rhombohedral GdLiO₂ (R3̄m) by HSE12s -> hole mass (harmonic mean over directions) 1.175 m_e, largest spin moment on one atom 6.959 μB
Ag2CdSiS3Te (Cm), +2.4% biaxial strain in the (001) plane, other dimensions held by HLE17 -> hole mass (harmonic mean over directions) 1.079 m_e